Ga17Al12 intermetallic (I-43m, no. 217) by DFT (r2SCAN) -> unscreened plasma energy of free electrons 6.40 eV, lowest plasmon 14.36 eV, plasmonic quality −ε1/ε2 at 633 nm 2.9, sunlight absorbed by an opaque piece 8 %, daylight through a 10 nm film 8 %, mean interband ε2 from 800 to 2500 nm 157
Cu5GeP (P4/mmm) by DFT (r2SCAN) -> unscreened plasma energy of free electrons 6.06 eV, least unscreened plasma energy over polarisations 5.59 eV, lowest plasmon 16.59 eV, plasmonic quality −ε1/ε2 at 633 nm 0.09, sunlight absorbed by an opaque piece 41 %, daylight through a 10 nm film 45 %
MgPdCuAl intermetallic (F-43m, no. 216) by DFT (r2SCAN) -> unscreened plasma energy of free electrons 8.26 eV, lowest plasmon 2.32 eV, width of clear window above plasmon 0.00 eV, plasmonic quality −ε1/ε2 at 633 nm 2.2, sunlight absorbed by an opaque piece 24 %, daylight through a 10 nm film 60 %
YScSe2 (yttrium scandium selenide) (R3m, no. 160) by DFT (r2SCAN) -> unscreened plasma energy of free electrons 1.70 eV, least unscreened plasma energy over polarisations 1.47 eV, lowest plasmon 17.49 eV, plasmonic quality −ε1/ε2 at 633 nm 0.81, sunlight absorbed by an opaque piece 47 %, daylight through a 10 nm film 58 %
D022 ZrAl3 (I4/mmm, no. 139) by DFT (r2SCAN) -> unscreened plasma energy of free electrons 4.74 eV, least unscreened plasma energy over polarisations 4.51 eV, lowest plasmon 16.31 eV, sunlight absorbed by an opaque piece 48 %, daylight through a 10 nm film 19 %, width of hyperbolic range 0.00 eV
SrAlGe (strontium aluminum germanide) (P63/mmc, no. 194) by DFT (r2SCAN) -> unscreened plasma energy of free electrons 3.00 eV, least unscreened plasma energy over polarisations 2.91 eV, lowest plasmon 12.71 eV, sunlight absorbed by an opaque piece 57 %, daylight through a 10 nm film 32 %, width of hyperbolic range 0.00 eV
Sc2Mg2CuAuZn2 (P-4m2, no. 115) by DFT (r2SCAN) -> unscreened plasma energy of free electrons 5.14 eV, least unscreened plasma energy over polarisations 5.00 eV, lowest plasmon 12.75 eV, plasmonic quality −ε1/ε2 at 633 nm 0.63, sunlight absorbed by an opaque piece 38 %, daylight through a 10 nm film 47 %
Sr2AlSn3 (Cm) by DFT (r2SCAN) -> unscreened plasma energy of free electrons 3.23 eV, least unscreened plasma energy over polarisations 2.78 eV, lowest plasmon 12.19 eV, sunlight absorbed by an opaque piece 43 %, daylight through a 10 nm film 22 %, width of hyperbolic range 0.00 eV
Sr3PtAu2 intermetallic (Cmmm, no. 65) by DFT (r2SCAN) -> unscreened plasma energy of free electrons 5.16 eV, least unscreened plasma energy over polarisations 5.06 eV, lowest plasmon 1.57 eV, width of clear window above plasmon 0.00 eV, sunlight absorbed by an opaque piece 44 %, daylight through a 10 nm film 38 %
Ba2CuAl4Si3 (barium copper aluminum silicide) (P-4m2, no. 115) by DFT (r2SCAN) -> unscreened plasma energy of free electrons 3.39 eV, least unscreened plasma energy over polarisations 1.36 eV, lowest plasmon 12.64 eV, sunlight absorbed by an opaque piece 42 %, daylight through a 10 nm film 23 %, width of hyperbolic range 0.00 eV
Cu3S2 (copper sulfide) (Cm, no. 8) by DFT (r2SCAN) -> unscreened plasma energy of free electrons 3.37 eV, least unscreened plasma energy over polarisations 2.55 eV, lowest plasmon 1.70 eV, width of clear window above plasmon 0.03 eV, sunlight absorbed by an opaque piece 61 %, daylight through a 10 nm film 77 %
HfNb2Al (P21/m) by DFT (r2SCAN) -> unscreened plasma energy of free electrons 4.36 eV, least unscreened plasma energy over polarisations 2.71 eV, lowest plasmon 19.03 eV, plasmonic quality −ε1/ε2 at 633 nm 0.17, sunlight absorbed by an opaque piece 38 %, daylight through a 10 nm film 21 %